formula	symmetry	theory	remark	result
monoclinic nickel diphosphide	C2/c, #15	r2SCAN+D4	-	unit-cell volume (Z = 4) 173.6 Å³
tetragonal Ba2Ga3Ge5	P-4m2, #115	r²SCAN	-	volume of the unit cell (10 atoms) 231.9 Å³
tetragonal ordered Mg0.5Cd0.5GeAs2	I-4, #82	HSEsol	-	cell volume V (16 atoms) 389.1 Å³
rhombohedral ZnAl4As4Se	R3m, #160	HSE	-	unit cell volume (hexagonal axes, 30 atoms) 689.6 Å³; volume per atom 22.99 Å³
orthorhombic AgGaSeS	I212121, #24	GGA-PBE	-	cell volume V 383.9 Å³; number of atoms in the cell 16; volume per atom 23.99 Å³
B33 HfNi	-	GGA-PBEsol	-	volume of the unit cell (8 atoms) 125.0 Å³; volume per atom 15.63 Å³
tetragonal TiNiGa	I4mm, #107	LDA	-	cell volume V 77.59 Å³; number of formula units Z 2
monoclinic Ag3AlGa2O6	C2/m, #12	GGA-PBEsol	-	cell volume 261.2 Å³; number of formula units Z 2
RuNi3Ge4	Pm	SevenNet-0 (machine-learned potential)	doubtful: it relaxed to a cell whose proportions differ from the given one's by over 8%	cell volume 112.5 Å³; number of formula units Z 1
trigonal WGeSi2O8	P3, #143	r²SCAN	-	cell volume 214.8 Å³; number of atoms in the cell 12; volume per atom 17.90 Å³
tetragonal Sc5Ir3	P4/ncc, #130	r²SCAN	-	unit cell volume 617.9 Å³; number of atoms in the cell 32
cubic Hf3ZrCN3	Pm-3m, #221	SOGGA	-	unit cell volume (8 atoms) 92.74 Å³
hexagonal Ni2PBr	P-6m2, #187	GGA-PBE	-	unit cell volume 62.35 Å³; number of formula units Z 1; volume per atom 15.59 Å³
triclinic Al4B2N2As3P	P1, #1	GGA-PBEsol	-	volume of the unit cell (Z = 1) 178.0 Å³
tetragonal NbAg	P4/mmm, #123	WC	-	cell volume V 33.88 Å³; number of formula units Z 1
monoclinic ordered CdSe0.25Te0.75	Pm, #6	GGA-PBEsol	-	volume of the unit cell (8 atoms) 262.0 Å³
TiSe3	Cmcm	r2SCAN+D3(BJ)	-	unit-cell volume (Z = 4) 350.0 Å³
hexagonal perovskite Ba5Nb4O15	-	revTPSS	-	volume of the unit cell (Z = 1) 344.4 Å³; volume per atom 14.35 Å³
CaCu5-type lanthanum pentanickel	-	r²SCAN	-	conventional cell volume (Z = 1) 83.88 Å³; volume per atom 13.98 Å³
orthorhombic Ni3CoO4	Cmmm, #65	HSE	-	unit cell volume (Z = 2) 147.5 Å³; volume per atom 9.220 Å³
tetragonal Pt2Fe5Pd	I4/mmm, #139	mBEEF	-	conventional cell volume (Z = 2) 211.2 Å³
tetragonal CsCeMnCl7	P42/mmc, #131	r2SCAN+U	-	conventional cell volume 589.2 Å³; number of formula units Z 2; volume per atom 29.46 Å³
LaFe4P12	Im-3	r²SCAN	-	unit cell volume 475.3 Å³; number of atoms in the cell 34
tetragonal Fe11ZnO16	P-4m2, #115	PBE+U	-	unit-cell volume 318.4 Å³; number of formula units Z 1; volume per atom 11.37 Å³
tetragonal MgLaAgPb2	I-4m2, #119	TPSS	-	conventional cell volume (Z = 2) 271.3 Å³
tetragonal molybdenum oxytetrafluoride (MoOF4)	P4/n, #85	r²SCAN	-	volume of the conventional unit cell 172.4 Å³; number of formula units Z 2; volume per atom 14.37 Å³
rhombohedral Ga3Al5Sb7As	R3m, #160	r²SCAN	-	cell volume (hexagonal axes) 1366 Å³; number of formula units Z 3
Zr2AuC	R-3m	r2SCAN+SOC	-	unit cell volume (hexagonal axes, 12 atoms) 204.5 Å³; volume per atom 17.04 Å³
trigonal SrAl2Si2	P-3m1, #164	PW91	-	unit-cell volume (Z = 1) 113.8 Å³
orthorhombic TaSnS3Se	Pmc21, #26	rev-vdW-DF2	-	unit cell volume 274.1 Å³; number of atoms in the cell 12
monoclinic Sr2Pd2Ga	C2/c, #15	GGA-PBEsol	-	volume of the unit cell 465.0 Å³; number of formula units Z 4
tetragonal Co2Cu	I4/mmm, #139	EAM (force field)	-	unit cell volume 68.16 Å³; number of formula units Z 2; volume per atom 11.36 Å³